Computed values

1. CrCo₂Ir (space group Cmcm, orthorhombic): r²SCAN elastic modulus c11 400 GPa, elastic modulus c12 120 GPa, elastic modulus c13 88.5 GPa, elastic modulus c22 369 GPa, elastic modulus c23 81.4 GPa, elastic modulus c33 376 GPa